Simulation summary

compound & symmetry & method & result \\
\hline
LiSr$_{2}$ScB$_{4}$O$_{10}$ & P2$_{1}$/c, No. 14 & DFT (r2SCAN) & number of 3d electrons per scandium atom in filled states 1.2; mean energy of the filled scandium 3d states measured from the valence band edge -3.11 eV; number of 2p electrons per boron atom in filled states 1.1; mean energy of the filled boron 2p states measured from the valence band edge -4.41 eV; number of 2p electrons per oxygen atom in filled states 5.0; mean energy of the filled oxygen 2p states measured from the valence band edge -2.61 eV \\
Ti$_{4}$CoNiAs$_{2}$ & Pm, No. 6 & DFT (r2SCAN) & number of 4s electrons per arsenic atom in filled states 1.6; normalized first moment of the occupied As 4s projected density of states about E$_{F}$ -12.26 eV; number of 4p electrons per arsenic atom in filled states 4.0; normalized first moment of the occupied As 4p projected density of states about E$_{F}$ -4.38 eV \\
YPS4 & I41/acd & DFT (r2SCAN) & number of 4d electrons per yttrium atom in filled states 1.6; number of 3p electrons per phosphorus atom in filled states 2.8; number of 3p electrons per sulfur atom in filled states 4.6; mean energy of the filled sulfur 3p states measured from the valence band edge -2.29 eV \\
Y$_{3}$AgIn$_{3}$Ge$_{2}$ & P$\bar{6}$2m, No. 189 & DFT (r2SCAN) & number of 4d electrons per yttrium atom in filled states 2.1; normalized first moment of the occupied Y 4d projected density of states about E$_{F}$ -2.43 eV; number of 4d electrons per silver atom in filled states 9.7; normalized first moment of the occupied Ag 4d projected density of states about E$_{F}$ -5.87 eV; number of 5s electrons per indium atom in filled states 1.1; normalized first moment of the occupied In 5s projected density of states about E$_{F}$ -6.14 eV \\
CaPdAl9 & P63/mmc & DFT (r2SCAN) & number of 4d electrons per palladium atom in filled states 9.3; normalized first moment of the occupied Pd 4d projected density of states about E$_{F}$ -5.09 eV; number of 3p electrons per aluminum atom in filled states 2.2; normalized first moment of the occupied Al 3p projected density of states about E$_{F}$ -3.81 eV \\
PtGa2I6Cl2 & C2/m & r²SCAN+rVV10 & number of 5d electrons per platinum atom in filled states 8.9; mean energy of the filled platinum 5d states measured from the valence band edge -1.88 eV; number of 4s electrons per gallium atom in filled states 1.0; mean energy of the filled gallium 4s states measured from the valence band edge -7.31 eV; number of 4p electrons per gallium atom in filled states 1.7; number of 5p electrons per iodine atom in filled states 5.1 \\
C$_{7}$H$_{5}$LaO$_{7}$S & P$\bar{1}$, No. 2 & r²SCAN+rVV10 & number of 2p electrons per carbon atom in filled states 2.6; mean energy of the filled carbon 2p states measured from the valence band edge -5.06 eV; number of 2p electrons per oxygen atom in filled states 4.8; mean energy of the filled oxygen 2p states measured from the valence band edge -3.95 eV; number of 3p electrons per sulfur atom in filled states 1.4; mean energy of the filled sulfur 3p states measured from the valence band edge -7.51 eV \\
Th(AsO$_{4}$)Br & C2/m, No. 12 & DFT (r2SCAN) & number of 6d electrons per thorium atom in filled states 1.4; mean energy of the filled thorium 6d states measured from the valence band edge -4.21 eV; number of 5f electrons per thorium atom in filled states 0.6; mean energy of the filled thorium 5f states measured from the valence band edge -3.12 eV; number of 4s electrons per arsenic atom in filled states 0.5; mean energy of the filled arsenic 4s states measured from the valence band edge -9.62 eV \\
Pa2Sn2Se7 & Imm2 & r²SCAN+rVV10 & number of 6d electrons per protactinium atom in filled states 2.7; number of 5f electrons per protactinium atom in filled states 1.6; mean energy of the filled protactinium 5f states measured from the valence band edge -1.67 eV; number of 5s electrons per tin atom in filled states 1.8; mean energy of the filled tin 5s states measured from the valence band edge -5.70 eV; number of 5p electrons per tin atom in filled states 1.7 \\
dolomite CaMg(CO3)2 & R-3 & DFT (r2SCAN) & number of 2p electrons per carbon atom in filled states 1.4; mean energy of the filled carbon 2p states measured from the valence band edge -5.83 eV; number of 2p electrons per oxygen atom in filled states 4.9; mean energy of the filled oxygen 2p states measured from the valence band edge -2.97 eV \\
C$_{13}$H$_{6}$F$_{5}$NO$_{2}$ & P$\bar{1}$, No. 2 & r²SCAN+rVV10 & number of 2p electrons per carbon atom in filled states 2.5; mean energy of the filled carbon 2p states measured from the valence band edge -5.47 eV; number of 1s electrons per hydrogen atom in filled states 0.6; mean energy of the filled hydrogen 1s states measured from the valence band edge -6.63 eV; number of 2p electrons per oxygen atom in filled states 4.6; mean energy of the filled oxygen 2p states measured from the valence band edge -4.38 eV \\
Ba$_{9}$In$_{4}$N & I4/m, No. 87 & DFT (r2SCAN) & number of 2p electrons per nitrogen atom in filled states 4.7; normalized first moment of the occupied N 2p projected density of states about E$_{F}$ -1.63 eV \\
Ti$_{6}$Rh$_{7}$Ga$_{16}$ & Fm$\bar{3}$m, No. 225 & DFT (r2SCAN) & number of 3d electrons per titanium atom in filled states 2.9; normalized first moment of the occupied Ti 3d projected density of states about E$_{F}$ -1.37 eV; number of 4d electrons per rhodium atom in filled states 8.4; normalized first moment of the occupied Rh 4d projected density of states about E$_{F}$ -2.89 eV; number of 4s electrons per gallium atom in filled states 1.0; normalized first moment of the occupied Ga 4s projected density of states about E$_{F}$ -7.20 eV \\
Y$_{4}$AuSeS$_{2}$ & P2/m, No. 10 & DFT (r2SCAN) & number of 4d electrons per yttrium atom in filled states 2.2; normalized first moment of the occupied Y 4d projected density of states about E$_{F}$ -3.19 eV; number of 5d electrons per gold atom in filled states 9.5; normalized first moment of the occupied Au 5d projected density of states about E$_{F}$ -5.33 eV; number of 4p electrons per selenium atom in filled states 4.6; normalized first moment of the occupied Se 4p projected density of states about E$_{F}$ -4.69 eV \\
tin(IV) iodate & P$\bar{1}$, No. 2 & r²SCAN+rVV10 & number of 2p electrons per oxygen atom in filled states 4.9; mean energy of the filled oxygen 2p states measured from the valence band edge -2.45 eV \\
Y$_{3}$Ru$_{2}$Ga & P4/mmm, No. 123 & DFT (r2SCAN) & number of 4p electrons per gallium atom in filled states 2.2; normalized first moment of the occupied Ga 4p projected density of states about E$_{F}$ -1.86 eV \\
Zr$_{3}$CoNiRhAl$_{3}$ & P$\bar{6}$, No. 174 & DFT (r2SCAN) & number of 4d electrons per zirconium atom in filled states 3.0; normalized first moment of the occupied Zr 4d projected density of states about E$_{F}$ -2.33 eV; number of 3d electrons per cobalt atom in filled states 7.8; normalized first moment of the occupied Co 3d projected density of states about E$_{F}$ -2.04 eV; number of 3d electrons per nickel atom in filled states 8.9; normalized first moment of the occupied Ni 3d projected density of states about E$_{F}$ -2.26 eV \\
Gd$_{2}$MgGe$_{2}$ & P4/mbm, No. 127 & DFT (r2SCAN) & number of 5d electrons per gadolinium atom in filled states 2.3; normalized first moment of the occupied Gd 5d projected density of states about E$_{F}$ -2.12 eV; number of 4f electrons per gadolinium atom in filled states 7.0; normalized first moment of the occupied Gd 4f projected density of states about E$_{F}$ -5.38 eV; number of 4s electrons per germanium atom in filled states 1.4; normalized first moment of the occupied Ge 4s projected density of states about E$_{F}$ -8.65 eV \\
Li$_{4}$PbCrO$_{6}$ & C2, No. 5 & DFT (r2SCAN) & number of 2p electrons per oxygen atom in filled states 5.1; mean energy of the filled oxygen 2p states measured from the valence band edge -2.71 eV \\
Pt$_{2}$ZrGa & P6$_{3}$/mmc, No. 194 & DFT (r2SCAN) & number of 4p electrons per gallium atom in filled states 2.4; normalized first moment of the occupied Ga 4p projected density of states about E$_{F}$ -3.62 eV \\
Tl2Cd2TeO6 & C2/m & DFT (r2SCAN) & number of 6s electrons per thallium atom in filled states 1.7; mean energy of the filled thallium 6s states measured from the valence band edge -3.66 eV; number of 6p electrons per thallium atom in filled states 0.7; mean energy of the filled thallium 6p states measured from the valence band edge -3.42 eV; number of 4d electrons per cadmium atom in filled states 9.9; mean energy of the filled cadmium 4d states measured from the valence band edge -6.90 eV \\
La$_{4}$YTe$_{7}$ & Cm, No. 8 & r²SCAN+rVV10 & number of 5d electrons per lanthanum atom in filled states 1.9; number of 4f electrons per lanthanum atom in filled states 0.2; normalized first moment of the occupied La 4f projected density of states about E$_{F}$ -2.59 eV; number of 4d electrons per yttrium atom in filled states 1.9; number of 5s electrons per tellurium atom in filled states 1.7; normalized first moment of the occupied Te 5s projected density of states about E$_{F}$ -11.70 eV \\
Y$_{2}$ZrIr$_{2}$ & Immm, No. 71 & DFT (r2SCAN) & number of 4d electrons per yttrium atom in filled states 2.0; normalized first moment of the occupied Y 4d projected density of states about E$_{F}$ -2.26 eV; number of 4d electrons per zirconium atom in filled states 3.1; normalized first moment of the occupied Zr 4d projected density of states about E$_{F}$ -2.28 eV; number of 5d electrons per iridium atom in filled states 8.0; normalized first moment of the occupied Ir 5d projected density of states about E$_{F}$ -2.95 eV \\
Pu(HF$_{2}$)F$_{3}$ & C2/c, No. 15 & r²SCAN+rVV10 & number of 6d electrons per plutonium atom in filled states 1.1; mean energy of the filled plutonium 6d states measured from the valence band edge -4.58 eV; number of 5f electrons per plutonium atom in filled states 4.7; mean energy of the filled plutonium 5f states measured from the valence band edge -1.02 eV; number of 1s electrons per hydrogen atom in filled states 0.3; mean energy of the filled hydrogen 1s states measured from the valence band edge -8.30 eV \\